1. AgInSnS4 (space group Imma): r2SCAN+rVV10 computed band gap 0.94 eV